DFT results

CaSnS2 [P21/m] was studied in HSE06 + spin-orbit coupling, where its undoped Seebeck coefficient (600 K) equals 142 μV/K and its undoped Seebeck coefficient (900 K) equals 109 μV/K. Within r2SCAN + spin-orbit coupling, HgZn$_2$Se$_3$ [Cc] (remark: The undoped crystal's own electrons and holes change the coefficient by 10 μV/K or more up to 10¹⁸ per cm³ at 900 K, and the second set's often at heavier doping and lower temperature too. Those values hang on the gap, and on giving electrons and holes the same relaxation time. r2SCAN usually makes a gap too narrow. HSE06 gives these bands a gap of 1.32 eV) is found to have a undoped Seebeck coefficient (best conducting, 600 K) of -507 μV/K, a undoped Seebeck coefficient (best conducting, 900 K) of -332 μV/K, a undoped Seebeck coefficient (second, 600 K) of -544 μV/K, a undoped Seebeck coefficient (second, 900 K) of -358 μV/K, a undoped Seebeck coefficient (third, 600 K) of -499 μV/K and a undoped Seebeck coefficient (third, 900 K) of -324 μV/K. BiScSe$_3$ [R3m] was studied in HSE06 + spin-orbit coupling, where its undoped Seebeck coefficient (900 K) equals 51 μV/K. Within r2SCAN + spin-orbit coupling, SrGe$_3$S$_4$ [Pm] (remark: The undoped crystal's own electrons and holes change the coefficient by 10 μV/K or more up to 10¹⁸ per cm³ at 900 K, and the second set's often at heavier doping and lower temperature too. Those values hang on the gap, and on giving electrons and holes the same relaxation time. r2SCAN usually makes a gap too narrow. HSE06 gives these bands a gap of 1.19 eV) is found to have a undoped Seebeck coefficient (best conducting, 600 K) of -462 μV/K, a undoped Seebeck coefficient (best conducting, 900 K) of -299 μV/K, a undoped Seebeck coefficient (second, 600 K) of -408 μV/K, a undoped Seebeck coefficient (second, 900 K) of -248 μV/K, a undoped Seebeck coefficient (third, 600 K) of 252 μV/K and a undoped Seebeck coefficient (third, 900 K) of 177 μV/K. Y$_2$CH$_2$ [P$\bar{3}$m1] was studied in HSE06 + spin-orbit coupling, where its undoped Seebeck coefficient (300 K) equals -32 μV/K, its undoped Seebeck coefficient (600 K) equals -37 μV/K and its undoped Seebeck coefficient (900 K) equals -37 μV/K. Within r2SCAN + spin-orbit coupling, platinum disulfide [R$\bar{3}$m] (remark: The undoped crystal's own electrons and holes change the coefficient by 10 μV/K or more up to 10¹⁸ per cm³ at 900 K, and the second set's often at heavier doping and lower temperature too. Those values hang on the gap, and on giving electrons and holes the same relaxation time. r2SCAN usually makes a gap too narrow. HSE06 gives these bands a gap of 1.77 eV) is found to have a undoped Seebeck coefficient (600 K) of -484 μV/K and a undoped Seebeck coefficient (900 K) of -347 μV/K. Zr$_3$Ni$_3$Sb$_4$ [I$\bar{4}$3d] was studied in r2SCAN + spin-orbit coupling (remark: The undoped crystal's own electrons and holes change the coefficient by 10 μV/K or more up to 10¹⁹ per cm³ at 600 K and up to 10²⁰ at 900 K, and the second set's often at heavier doping and lower temperature too. Those values, of which some even have their sign reversed, hang on the gap, and on giving electrons and holes the same relaxation time. HSE06 gives these bands a gap of 0.55 eV), where its undoped Seebeck coefficient (300 K) equals -381 μV/K, its undoped Seebeck coefficient (600 K) equals -226 μV/K and its undoped Seebeck coefficient (900 K) equals -164 μV/K. Hg$_3$BeTe$_4$ [P$\bar{4}$3m] was studied in HSE06 + spin-orbit coupling, where its undoped Seebeck coefficient (600 K) equals -398 μV/K and its undoped Seebeck coefficient (900 K) equals -258 μV/K.